Calculated properties

At the r²SCAN level, Th$_{4}$Pt$_{3}$Au (Imm2) shows an ε$_{2}$ at 3 eV excluding the intraband (Drude) term of 8.3 and an ε$_{2}$ at 5 eV excluding the intraband (Drude) term of 9.9.
At the r²SCAN level, Ba$_{3}$Zn$_{4}$Si$_{4}$ (Immm) shows an ε$_{2}$ at 0.5 eV excluding the intraband (Drude) term of 19, an ε$_{2}$ at 0.75 eV excluding the intraband (Drude) term of 16, an ε$_{2}$ at 1 eV excluding the intraband (Drude) term of 16, an ε$_{2}$ at 1.25 eV excluding the intraband (Drude) term of 11, an ε$_{2}$ at 1.5 eV excluding the intraband (Drude) term of 15 and an ε$_{2}$ at 2 eV excluding the intraband (Drude) term of 18.
According to r²SCAN, TiPd8In2 (C2/m) has an ε$_{2}$ at 0.5 eV excluding the intraband (Drude) term of 93, an ε$_{2}$ at 0.75 eV excluding the intraband (Drude) term of 60, an ε$_{2}$ at 1 eV excluding the intraband (Drude) term of 38, an ε$_{2}$ at 1.25 eV excluding the intraband (Drude) term of 34, an ε$_{2}$ at 1.5 eV excluding the intraband (Drude) term of 37 and an ε$_{2}$ at 2 eV excluding the intraband (Drude) term of 30.
At the r²SCAN level, Ba$_{2}$Pd$_{2}$Zn$_{15}$ (R$\bar{3}$m) shows an ε$_{2}$ at 0.5 eV excluding the intraband (Drude) term of 145, an ε$_{2}$ at 0.75 eV excluding the intraband (Drude) term of 81, an ε$_{2}$ at 1 eV excluding the intraband (Drude) term of 55, an ε$_{2}$ at 1.25 eV excluding the intraband (Drude) term of 37, an ε$_{2}$ at 1.5 eV excluding the intraband (Drude) term of 26 and an ε$_{2}$ at 2 eV excluding the intraband (Drude) term of 21.
According to r²SCAN, MgFe$_{2}$Rh$_{4}$Al (P4/mmm) has an ε$_{2}$ at 3 eV excluding the intraband (Drude) term of 20 and an ε$_{2}$ at 5 eV excluding the intraband (Drude) term of 5.7.
According to r²SCAN, Ti$_{4}$VBi$_{2}$ (I4/mcm) has an ε$_{2}$ at 0.5 eV excluding the intraband (Drude) term of 25, an ε$_{2}$ at 0.75 eV excluding the intraband (Drude) term of 24, an ε$_{2}$ at 1 eV excluding the intraband (Drude) term of 27, an ε$_{2}$ at 1.25 eV excluding the intraband (Drude) term of 32, an ε$_{2}$ at 1.5 eV excluding the intraband (Drude) term of 31 and an ε$_{2}$ at 2 eV excluding the intraband (Drude) term of 26.
At the r²SCAN level, SrMgAu$_{2}$Si (I$\bar{4}$m2) shows an ε$_{2}$ at 0.5 eV excluding the intraband (Drude) term of 27, an ε$_{2}$ at 0.75 eV excluding the intraband (Drude) term of 25, an ε$_{2}$ at 1 eV excluding the intraband (Drude) term of 27, an ε$_{2}$ at 1.25 eV excluding the intraband (Drude) term of 21, an ε$_{2}$ at 1.5 eV excluding the intraband (Drude) term of 21 and an ε$_{2}$ at 2 eV excluding the intraband (Drude) term of 22.
According to r2SCAN+rVV10, Sb$_{3}$AsTe$_{3}$ (R$\bar{3}$m) has an ε$_{2}$ at 0.5 eV excluding the intraband (Drude) term of 30, an ε$_{2}$ at 0.75 eV excluding the intraband (Drude) term of 33, an ε$_{2}$ at 1 eV excluding the intraband (Drude) term of 43, an ε$_{2}$ at 1.25 eV excluding the intraband (Drude) term of 52, an ε$_{2}$ at 1.5 eV excluding the intraband (Drude) term of 59 and an ε$_{2}$ at 2 eV excluding the intraband (Drude) term of 57.
According to r²SCAN, La$_{3}$YCu$_{4}$ (P4/mmm) has an ε$_{2}$ at 0.5 eV excluding the intraband (Drude) term of 41, an ε$_{2}$ at 0.75 eV excluding the intraband (Drude) term of 31, an ε$_{2}$ at 1 eV excluding the intraband (Drude) term of 24, an ε$_{2}$ at 1.25 eV excluding the intraband (Drude) term of 19, an ε$_{2}$ at 1.5 eV excluding the intraband (Drude) term of 14 and an ε$_{2}$ at 2 eV excluding the intraband (Drude) term of 12.
According to r²SCAN, Zr$_{3}$AuS (Cmcm) has an ε$_{2}$ at 0.5 eV excluding the intraband (Drude) term of 64, an ε$_{2}$ at 0.75 eV excluding the intraband (Drude) term of 36, an ε$_{2}$ at 1 eV excluding the intraband (Drude) term of 32, an ε$_{2}$ at 1.25 eV excluding the intraband (Drude) term of 31, an ε$_{2}$ at 1.5 eV excluding the intraband (Drude) term of 28 and an ε$_{2}$ at 2 eV excluding the intraband (Drude) term of 19.
At the r²SCAN level, Y$_{3}$Ir$_{2}$In (P4/mmm) shows an ε$_{2}$ at 3 eV excluding the intraband (Drude) term of 11 and an ε$_{2}$ at 5 eV excluding the intraband (Drude) term of 10.
According to r²SCAN, Sc$_{3}$Pd$_{4}$Cd (R$\bar{3}$m) has an ε$_{2}$ at 3 eV excluding the intraband (Drude) term of 6.8 and an ε$_{2}$ at 5 eV excluding the intraband (Drude) term of 12.
According to r²SCAN, CaZn$_{2}$Al (Cmcm) has an ε$_{2}$ at 0.5 eV excluding the intraband (Drude) term of 34, an ε$_{2}$ at 0.75 eV excluding the intraband (Drude) term of 28, an ε$_{2}$ at 1 eV excluding the intraband (Drude) term of 24, an ε$_{2}$ at 1.25 eV excluding the intraband (Drude) term of 32, an ε$_{2}$ at 1.5 eV excluding the intraband (Drude) term of 38 and an ε$_{2}$ at 2 eV excluding the intraband (Drude) term of 22.
According to r²SCAN, Cu3Sn (P63/mmc) has an ε$_{2}$ at 3 eV excluding the intraband (Drude) term of 11 and an ε$_{2}$ at 5 eV excluding the intraband (Drude) term of 7.0.
At the r²SCAN level, V$_{6}$Mo$_{5}$Ni (Immm) shows an ε$_{2}$ at 0.5 eV excluding the intraband (Drude) term of 149, an ε$_{2}$ at 0.75 eV excluding the intraband (Drude) term of 92, an ε$_{2}$ at 1 eV excluding the intraband (Drude) term of 83, an ε$_{2}$ at 1.25 eV excluding the intraband (Drude) term of 60, an ε$_{2}$ at 1.5 eV excluding the intraband (Drude) term of 41 and an ε$_{2}$ at 2 eV excluding the intraband (Drude) term of 30.
At the r²SCAN level, NbPdSi (P2$_{1}$/m) shows an ε$_{2}$ at 0.5 eV excluding the intraband (Drude) term of 67, an ε$_{2}$ at 0.75 eV excluding the intraband (Drude) term of 41, an ε$_{2}$ at 1 eV excluding the intraband (Drude) term of 30, an ε$_{2}$ at 1.25 eV excluding the intraband (Drude) term of 24, an ε$_{2}$ at 1.5 eV excluding the intraband (Drude) term of 23 and an ε$_{2}$ at 2 eV excluding the intraband (Drude) term of 24.
According to r²SCAN, CaScGa (P4/nmm) has an ε$_{2}$ at 0.5 eV excluding the intraband (Drude) term of 16, an ε$_{2}$ at 0.75 eV excluding the intraband (Drude) term of 20, an ε$_{2}$ at 1 eV excluding the intraband (Drude) term of 27, an ε$_{2}$ at 1.25 eV excluding the intraband (Drude) term of 26, an ε$_{2}$ at 1.5 eV excluding the intraband (Drude) term of 13 and an ε$_{2}$ at 2 eV excluding the intraband (Drude) term of 13.
At the r²SCAN level, ScHfZnAl (F$\bar{4}$3m) shows an ε$_{2}$ at 3 eV excluding the intraband (Drude) term of 14 and an ε$_{2}$ at 5 eV excluding the intraband (Drude) term of 5.7.
According to r²SCAN, LaNiGa (C2/m) has an ε$_{2}$ at 3 eV excluding the intraband (Drude) term of 15 and an ε$_{2}$ at 5 eV excluding the intraband (Drude) term of 7.2.
At the r²SCAN level, La$_{8}$Ir$_{3}$PtAu$_{4}$ (R$\bar{3}$m) shows an ε$_{2}$ at 0.5 eV excluding the intraband (Drude) term of 49, an ε$_{2}$ at 0.75 eV excluding the intraband (Drude) term of 18, an ε$_{2}$ at 1 eV excluding the intraband (Drude) term of 19, an ε$_{2}$ at 1.25 eV excluding the intraband (Drude) term of 27, an ε$_{2}$ at 1.5 eV excluding the intraband (Drude) term of 31 and an ε$_{2}$ at 2 eV excluding the intraband (Drude) term of 14.
At the r²SCAN level, La3Ga3Al8 (Immm) shows an ε$_{2}$ at 0.5 eV excluding the intraband (Drude) term of 89, an ε$_{2}$ at 0.75 eV excluding the intraband (Drude) term of 67, an ε$_{2}$ at 1 eV excluding the intraband (Drude) term of 59, an ε$_{2}$ at 1.25 eV excluding the intraband (Drude) term of 43, an ε$_{2}$ at 1.5 eV excluding the intraband (Drude) term of 33 and an ε$_{2}$ at 2 eV excluding the intraband (Drude) term of 28.
According to r²SCAN, Ba$_{2}$Zn$_{4}$In$_{3}$Al (P$\bar{4}$m2) has an ε$_{2}$ at 3 eV excluding the intraband (Drude) term of 13 and an ε$_{2}$ at 5 eV excluding the intraband (Drude) term of 4.6.
According to r²SCAN, ScHf$_{2}$Zr$_{7}$ (Immm) has an ε$_{2}$ at 0.5 eV excluding the intraband (Drude) term of 89, an ε$_{2}$ at 0.75 eV excluding the intraband (Drude) term of 56, an ε$_{2}$ at 1 eV excluding the intraband (Drude) term of 36, an ε$_{2}$ at 1.25 eV excluding the intraband (Drude) term of 31, an ε$_{2}$ at 1.5 eV excluding the intraband (Drude) term of 28 and an ε$_{2}$ at 2 eV excluding the intraband (Drude) term of 23.
At the r²SCAN level, Sr2Ag3InGe4 (P-4m2) shows an ε$_{2}$ at 0.5 eV excluding the intraband (Drude) term of 54, an ε$_{2}$ at 0.75 eV excluding the intraband (Drude) term of 29, an ε$_{2}$ at 1 eV excluding the intraband (Drude) term of 18, an ε$_{2}$ at 1.25 eV excluding the intraband (Drude) term of 13, an ε$_{2}$ at 1.5 eV excluding the intraband (Drude) term of 12 and an ε$_{2}$ at 2 eV excluding the intraband (Drude) term of 15.
According to r²SCAN, MgCuIn$_{2}$ (P4mm) has an ε$_{2}$ at 3 eV excluding the intraband (Drude) term of 5.3 and an ε$_{2}$ at 5 eV excluding the intraband (Drude) term of 2.0.
According to r2SCAN+rVV10, RbV3Sb5 (P6/mmm) has an ε$_{2}$ at 0.5 eV excluding the intraband (Drude) term of 20, an ε$_{2}$ at 0.75 eV excluding the intraband (Drude) term of 22, an ε$_{2}$ at 1 eV excluding the intraband (Drude) term of 21, an ε$_{2}$ at 1.25 eV excluding the intraband (Drude) term of 13, an ε$_{2}$ at 1.5 eV excluding the intraband (Drude) term of 11 and an ε$_{2}$ at 2 eV excluding the intraband (Drude) term of 12.
According to r²SCAN, PaTcH$_{5}$ (Immm) has an ε$_{2}$ at 3 eV excluding the intraband (Drude) term of 16 and an ε$_{2}$ at 5 eV excluding the intraband (Drude) term of 7.0.
At the r2SCAN+rVV10 level, TeSe (Pmmn) shows an ε$_{2}$ at 3 eV excluding the intraband (Drude) term of 7.0 and an ε$_{2}$ at 5 eV excluding the intraband (Drude) term of 4.7.
According to r²SCAN, Sc$_{4}$Ag$_{3}$Ga (P4/mmm) has an ε$_{2}$ at 0.5 eV excluding the intraband (Drude) term of 67, an ε$_{2}$ at 0.75 eV excluding the intraband (Drude) term of 25, an ε$_{2}$ at 1 eV excluding the intraband (Drude) term of 19, an ε$_{2}$ at 1.25 eV excluding the intraband (Drude) term of 17, an ε$_{2}$ at 1.5 eV excluding the intraband (Drude) term of 15 and an ε$_{2}$ at 2 eV excluding the intraband (Drude) term of 10.
At the r²SCAN level, Sc2TiAlN (P4/mmm) shows an ε$_{2}$ at 0.5 eV excluding the intraband (Drude) term of 15, an ε$_{2}$ at 0.75 eV excluding the intraband (Drude) term of 15, an ε$_{2}$ at 1 eV excluding the intraband (Drude) term of 13, an ε$_{2}$ at 1.25 eV excluding the intraband (Drude) term of 13, an ε$_{2}$ at 1.5 eV excluding the intraband (Drude) term of 15 and an ε$_{2}$ at 2 eV excluding the intraband (Drude) term of 21.
At the r²SCAN level, BaRh$_{3}$Si$_{2}$ (Imma) shows an ε$_{2}$ at 0.5 eV excluding the intraband (Drude) term of 37, an ε$_{2}$ at 0.75 eV excluding the intraband (Drude) term of 13, an ε$_{2}$ at 1 eV excluding the intraband (Drude) term of 14, an ε$_{2}$ at 1.25 eV excluding the intraband (Drude) term of 17, an ε$_{2}$ at 1.5 eV excluding the intraband (Drude) term of 19 and an ε$_{2}$ at 2 eV excluding the intraband (Drude) term of 17.
According to r²SCAN, Ca$_{2}$Au$_{3}$Ga$_{4}$Al (P$\bar{4}$m2) has an ε$_{2}$ at 3 eV excluding the intraband (Drude) term of 11 and an ε$_{2}$ at 5 eV excluding the intraband (Drude) term of 6.1.